| formula | symmetry | method | result |
|---|---|---|---|
| BaSrGe<sub>3</sub> | Cmcm, No. 63 | r2SCAN+D3(BJ)-ATM | cell volume V (20 atoms) 561.4 Å³ |
| TaNb<sub>5</sub>Ru<sub>2</sub> | I4/mmm, No. 139 | HSE06 | cell volume V 266.9 Å³; number of formula units Z 2; volume per atom 16.68 Å³ |
| TiAuGa<sub>2</sub> | P4/mmm, No. 123 | PET-MAD-S 1.6 (machine-learned potential) | cell volume V 63.38 Å³; number of atoms in the cell 4 |
| Cd<sub>3</sub>Mg<sub>3</sub>S<sub>5</sub>Te | P3m1, No. 156 | HSE06 | cell volume V (Z = 1) 306.0 Å³ |
| Zr<sub>4</sub>AlSn | P-6m2, No. 187 | PBEsol | cell volume V 124.3 Å³; number of formula units Z 1; volume per atom 20.72 Å³ |
| CaHf<sub>3</sub>N<sub>4</sub> | I4/mmm, No. 139 | r2SCAN+rVV10 | cell volume V (16 atoms) 190.9 Å³; volume per atom 11.93 Å³ |
| LaHCl<sub>2</sub> | R3m, No. 160 | HSE06+D3 | cell volume V (hexagonal axes, Z = 3) 277.7 Å³ |
| LaSc<sub>4</sub>Ag<sub>5</sub> | P4/mmm, No. 123 | r²SCAN | cell volume V (Z = 1) 212.1 Å³ |
| CsGeB<sub>3</sub>O<sub>7</sub> | Pna2<sub>1</sub>, No. 33 | HSE06 | cell volume V 682.6 Å³; number of formula units Z 4 |
| Zr2Nb2Si3 | C2/m | HISS | cell volume V (Z = 2) 248.0 Å³ |
| Hf<sub>2</sub>TiSe<sub>3</sub>Te<sub>3</sub> | P3m1, No. 156 | r2SCAN+D3(BJ) | cell volume V 241.9 Å³; number of formula units Z 1 |
| CaCd7Al4As4S8 | Cm | r2SCAN+rVV10 | cell volume V 1101 Å³; number of formula units Z 2 |